First-principles data

r2SCAN run on As4Cu8Sr (I4/m) finished: plasma energy = 3.25 eV, rms electron group velocity at EF = 4.77 ×10⁵ m/s, ρλ = 23.2 ×10⁻¹⁶ Ω m², plasma frequency along the direction where it is lowest = 2.33 eV, maximum plasma energy ħω_p = 4.57 eV, ρλ product along the best axis = 12.3 ×10⁻¹⁶ Ω m²
r²SCAN+rVV10 shifted to the HSE06 gap run on S4SnTl4 (P21/c) finished: calculated absorption onset energy minus bandgap = 0.17 eV, direct absorption edge (α = 10 μm⁻¹) = 2.51 eV, α_direct at λ = 589 nm = 0.00 per μm, theoretical maximum power conversion efficiency of a 0.5 μm thick solar cell from direct absorption = 15.2 %
PET-OMAD-S (machine-learned potential) run on CrMoW2 (Fm-3m) finished: K0 = 274 GPa
r2SCAN run on SnNbSe2 (P-6m2) finished: n(Sn 5s) per atom summed over filled states = 1.7, mean energy of the filled tin 5s states measured from the Fermi level = -6.55 eV, n(Sn 5p) per atom summed over filled states = 2.1, mean energy of the filled tin 5p states measured from the Fermi level = -3.10 eV, n(Nb 4d) per atom summed over filled states = 4.3, mean energy of the filled niobium 4d states measured from the Fermi level = -2.67 eV
r²SCAN+rVV10 run on Br4Cs2Hg2Sn (I4/mmm) finished: n(Sn 5p) per atom summed over filled states = 2.0, n(Br 4p) per atom summed over filled states = 5.6, mean energy of the filled bromine 4p states measured from the Fermi level = -3.21 eV
r2SCAN run on Ag2AuPt3 (P-3m1) finished: K0 = 191 GPa
r2SCAN run on CoRhV6 (Pm-3) finished: density of states at the Fermi energy = 0.57 per eV per atom
r²SCAN+rVV10 run on BaTiF6(10-10) with a ZrSi2(010) overlayer finished: minimum interfacial distance = 2.14 angstrom
r²SCAN+rVV10 run on C16H20Gd2O20S2 (P-1) finished: linear pressure coefficient of Eg = -55.2 meV/GPa, calculated hydrostatic deformation potential of the gap (dE_g/dlnV) = 1.54 eV, calculated V(∂Eg^dir/∂V) = 1.37 eV, d(log moment)/d(log volume) = 0.00, bulk modulus of elasticity = 27.9 GPa
r2SCAN run on AgCTi2Zr (P4/mmm) finished: formation energy from the elements = -0.4 eV/atom
r2SCAN run on Ag3Au2Pd4 (C2/m) finished: real part ε1 of the complex permittivity for 633 nm light = -6.9, imaginary permittivity ε″ at 633 nm = 18
r2SCAN run on Al4C4Si (P63mc), +0.75% uniaxial strain along [11-20] (remark: without LO-TO splitting) finished: highest-frequency Γ mode without LO–TO splitting = 915 cm⁻¹